Computed values

r²SCAN+rVV10 predicts that P4/nmm TaMoN(001) on P-3m1 SrMg2Sb2(10-11) has a shortest film–substrate distance of 2.11 Å and an interface dipole of -0.155 eV.
r²SCAN+rVV10 gives the In (110)/MgH₂ (100) interface a shortest film–substrate distance of 2.14 Å and an interface dipole of 0.25 eV.
r²SCAN+rVV10 predicts that the WSi₂ (001)/BaSiO₃ (001) interface has a shortest film–substrate distance of 1.71 Å and an interface dipole of 2.70 eV.
r²SCAN+rVV10 gives the Y₃Ge₄ (001)/CaAgAs (101̄0) interface a shortest film–substrate distance of 2.55 Å and an interface dipole of -0.56 eV.
r²SCAN+rVV10 gives the Gd₂BiO₂ (001)/BaO (100) interface a shortest film–substrate distance of 2.29 Å and an interface dipole of 3.19 eV.
r²SCAN+rVV10 predicts that the SiO₂ (001) [I4̄2d]/Ge (111) interface has a shortest film–substrate distance of 1.80 Å.
r²SCAN+rVV10 predicts that the NiSi (111)/tetragonal GeO₂ (100) interface has a shortest film–substrate distance of 1.69 Å and an interface dipole of -0.98 eV.
r²SCAN+rVV10 predicts that the cubic C (111)/hexagonal BN (0001) interface has a shortest film–substrate distance of 1.92 Å.
r²SCAN+rVV10 predicts that the monoclinic MoO₂ (010)/CaHI (001) interface has a shortest film–substrate distance of 3.25 Å and an interface dipole of 0.0587 eV.
r²SCAN+rVV10 predicts that the Pd₃B (001)/cubic ZnS (110) interface has a shortest film–substrate distance of 1.85 Å and an interface dipole of 0.0406 eV.
r²SCAN+rVV10 predicts that the Sb (0001)/Si₃Ge (110) [diamond structure (100)] interface has a shortest film–substrate distance of 2.40 Å and an interface dipole of 0.270 eV.
r²SCAN+rVV10 gives the KZnF₃ (100)/ZnCr₂O₄ (100) interface a shortest film–substrate distance of 1.85 Å and an interface dipole of -1.70 eV.
r²SCAN+rVV10 gives P63mc InN(10-10) on Fd-3m C(110) a shortest film–substrate distance of 1.48 Å.
r²SCAN+rVV10 predicts that P42/nmc ZrO2(101) on Fd-3m C(110), fit 2 has a shortest film–substrate distance of 1.42 Å.
r²SCAN+rVV10 gives P63/mmc TaS2(0001) on Pnna SnWO4(010) a shortest film–substrate distance of 3.08 Å and an interface dipole of 0.942 eV.
r²SCAN+rVV10 predicts that the CuAl (112̄)/BeSe (110) interface has a shortest film–substrate distance of 2.33 Å and an interface dipole of -0.202 eV.
r²SCAN+rVV10 gives the TiAl (001)/Ba₂PdF₆ (100) interface a shortest film–substrate distance of 1.92 Å and an interface dipole of -0.41 eV.
r²SCAN+rVV10 predicts that the HfTe₃ (001)/SiC (100) [F4̄3m] interface has a shortest film–substrate distance of 2.03 Å.
r²SCAN+rVV10 gives the Ir₃Ge₇ (110)/NbAs (001) interface a shortest film–substrate distance of 2.56 Å.
r²SCAN+rVV10 gives the PtSn₂ (111)/rhombohedral InSe (0001) interface a shortest film–substrate distance of 3.11 Å and an interface dipole of -0.13 eV.
r²SCAN+rVV10 gives the Cr₃C₂ (100)/MoSe₂ (0001) interface a shortest film–substrate distance of 2.31 Å and an interface dipole of -0.130 eV.
r²SCAN+rVV10 gives the FePt (001)/ZnGa₂Se₄ (001) interface, lattice match 3 a shortest film–substrate distance of 2.36 Å and an interface dipole of -0.420 eV.
r²SCAN+rVV10 predicts that the Cu₃TaS₄ (100)/LiOH (001) interface has a shortest film–substrate distance of 2.18 Å.
r²SCAN+rVV10 gives the HoRh (100)/AlSb (110) interface a shortest film–substrate distance of 2.38 Å and an interface dipole of -0.43 eV.
r²SCAN+rVV10 gives P-6m2 MoP(10-10) on I4/m XeIF7(001) a shortest film–substrate distance of 3.16 Å and an interface dipole of -0.78 eV.
r²SCAN+rVV10 gives Fd-3m YPt2(110) on I-42d AgAlTe2(110) a shortest film–substrate distance of 2.38 Å and an interface dipole of -0.178 eV.
r²SCAN+rVV10 gives the Ni₃P (110)/NbP (001) interface a shortest film–substrate distance of 2.33 Å.
r²SCAN+rVV10 gives Cmcm ZrSi2(001) on Fm-3m GeTe(100), fit 4 a shortest film–substrate distance of 2.35 Å and an interface dipole of -0.0233 eV.
r²SCAN+rVV10 predicts that the LaH₂ (110)/GaAs (110) interface has a shortest film–substrate distance of 2.73 Å and an interface dipole of -2.47 eV.
r²SCAN+rVV10 gives the Ti₂AlN (0001)/AgGaS₂ (103) interface a shortest film–substrate distance of 2.39 Å and an interface dipole of -0.614 eV.
r²SCAN+rVV10 gives the NiSb (0001)/α-W (111) interface a shortest film–substrate distance of 2.37 Å and a work function of NiSb minus that of W of 0.23 eV.
r²SCAN+rVV10 gives the WN (101̄2)/Pb₂ZrTiO₆ (110) [perovskite (100)] interface a shortest film–substrate distance of 1.93 Å and an interface dipole of 1.36 eV.